Computed values

HgCu2SiS2Se2 (No. 1) | PBEsol | volume of the conventional unit cell (8 atoms): 164.0 Å³ | volume per atom: 20.50 Å³
Cd4KSbP2 (No. 166) | r2SCAN+rVV10 | conventional cell volume (hexagonal axes, 24 atoms): 625.9 Å³
AuTaO3 (C2/m) | r2SCAN | conventional cell volume: 594.8 Å³ | number of atoms in the cell: 40 | volume per atom: 14.87 Å³
InYbLi2 (No. 225) | PBE | volume of the unit cell (Z = 4): 344.0 Å³
trigonal Se (P3221) | WC (remark: doubtful: it relaxed to a cell whose proportions differ from the given one's by over 8%) | unit cell volume: 71.79 Å³ | number of atoms in the cell: 3 | volume per atom: 23.93 Å³
wurtzite ZnO (P63mc) | SevenNet-0 (machine-learned potential) | cell volume V (Z = 2): 49.64 Å³ | volume per atom: 12.41 Å³
RhPt2 (No. 139) | r2SCAN | unit cell volume: 88.62 Å³ | number of formula units Z: 2
ZnBa2SbS5 (No. 36) | r2SCAN+rVV10 | conventional cell volume: 911.5 Å³ | number of atoms in the cell: 36 | volume per atom: 25.32 Å³
Al2Cu2PtIrHf2 (No. 115) | r2SCAN | cell volume: 123.6 Å³ | number of atoms in the cell: 8
Pd4TeSe3S4 (No. 1) | PBEsol | cell volume: 241.9 Å³ | number of atoms in the cell: 12 | volume per atom: 20.16 Å³
PtPdLa2 (No. 38) | r2SCAN | conventional cell volume: 203.4 Å³ | number of formula units Z: 2 | volume per atom: 25.42 Å³
MoIr3 (P63/mmc) | r2SCAN | unit-cell volume: 115.7 Å³ | number of formula units Z: 2 | volume per atom: 14.46 Å³